According to r²SCAN, Ce2Zn [I4/mmm, #139] has a volume of the conventional unit cell (6 atoms) of 167.5 Å³ and a volume per atom of 27.91 Å³.

According to WC, LiMnBiO [Pmma, #51] has a volume of the unit cell of 135.3 Å³, a number of formula units Z of 2 and a volume per atom of 16.91 Å³.

According to HSE06, LiAlSiSe4 [I-4] has a unit cell volume of 340.0 Å³ and a number of atoms in the cell of 14.

At the r²SCAN level, cadmium selenide [P63/mmc, #194] shows a volume of the unit cell of 93.13 Å³, a number of atoms in the cell of 4 and a volume per atom of 23.28 Å³.